crystal, symmetry, functional, least direct gap within one spin by G0W0 from r2SCAN [eV], splitting of the conduction edge between the spins by G0W0 from r2SCAN [eV], band gap by G0W0 from r2SCAN [eV], splitting of the valence edge between the spins by G0W0 from r2SCAN [eV]
LiFe(PO4)(OH), P-1, G₀W₀@r2SCAN, 4.16, 0.00, 4.13, 0.00